MoFePt4 in C2/m | DFT-r2SCAN | states at Fermi level with spin-orbit coupling: 0.57 per eV per atom
Ca2NbPt3Ge4 in P-4m2 | DFT-r2SCAN | states at Fermi level with spin-orbit coupling: 0.39 per eV per atom
Ni2SbTe in P-6m2 | DFT-r2SCAN | states at Fermi level with spin-orbit coupling: 0.59 per eV per atom
Sc6Pd5Sn in Cmmm | DFT-r2SCAN | states at Fermi level with spin-orbit coupling: 0.64 per eV per atom
MnPd4Au3 in I4/mmm | DFT-r2SCAN | states at Fermi level with spin-orbit coupling: 0.38 per eV per atom
Nb6AuIn in Pm-3 | DFT-r2SCAN | states at Fermi level with spin-orbit coupling: 1.48 per eV per atom
Ti2NiIr2CuAl2 in P-4m2 | DFT-r2SCAN | states at Fermi level with spin-orbit coupling: 0.41 per eV per atom | cohesive energy with spin-orbit coupling: 5.50 eV/atom
ordered Hf0.75Zr0.25Si in Pm | DFT-r2SCAN | states at Fermi level with spin-orbit coupling: 0.18 per eV per atom | cohesive energy with spin-orbit coupling: 6.17 eV/atom